crystal, space group, system, theory, remark, "lattice thermal conductivity along b at 300 K by the Boltzmann equation in r2SCAN, with one element's mass changed [W/(m K)]", "lattice thermal conductivity along c at 300 K by the Boltzmann equation in r2SCAN, with one element's mass changed [W/(m K)]", "mean lattice thermal conductivity in grains of 20 nm at 300 K by the Boltzmann equation in r2SCAN, with one element's mass changed [W/(m K)]"
cubic BeAlB, No. 216, "temperature: 300, grain: 20, mass of: Al, mass: 120.0", "Boltzmann equation in r2SCAN+rVV10, with Al's mass set to 120", without scattering by electrons, 27.57, 27.57, 7.16